{"compound": "CaNi4SbP2", "space_group": "P4/mmm, no. 123", "method": "r2SCAN", "imaginary part of the dielectric constant due to interband transitions at 0.5 eV": 54, "imaginary part of the dielectric constant due to interband transitions at 0.75 eV": 28, "imaginary part of the dielectric constant due to interband transitions at 1 eV": 20, "imaginary part of the dielectric constant due to interband transitions at 1.25 eV": 16, "imaginary part of the dielectric constant due to interband transitions at 1.5 eV": 11, "imaginary part of the dielectric constant due to interband transitions at 2 eV": 12}